r²SCAN predicts that BaAu5 (P6/mmm) has an energy above the convex hull of 0.0 meV/atom, an atomization energy per atom of 3.68 eV per atom, a D(E_F) of 0.48 per eV per atom, a bare Sommerfeld coefficient of 6.84 mJ/(mol K²), a calculated density of 13.96 g/cm³ and a formation energy with SOC of -0.492 eV per atom.

r²SCAN predicts that ScHfNi4Ga2 (P-6m2, #187) has an energy above the convex hull of 10 meV/atom, an atomization energy per atom of 4.92 eV per atom, a D(E_F) of 0.65 per eV per atom, a bare Sommerfeld coefficient of 12.16 mJ/(mol K²), a calculated density of 8.74 g/cm³ and a formation energy with SOC of -0.590 eV per atom.

r²SCAN gives Hf3TaAl8 (R3m) an energy above the convex hull of 34 meV/atom, an atomization energy per atom of 5.09 eV per atom, a D(E_F) of 0.43 per eV per atom, a bare Sommerfeld coefficient of 12.1 mJ/(mol K²), a calculated density of 7.73 g/cm³ and a formation energy with SOC of -0.439 eV per atom.

r²SCAN predicts that Sc4ZnS2 (Cmcm) has an energy above the convex hull of 8 meV/atom, an atomization energy per atom of 4.69 eV per atom, a D(E_F) of 0.73 per eV per atom, a bare Sommerfeld coefficient of 11.97 mJ/(mol K²) and a calculated density of 3.75 g/cm³.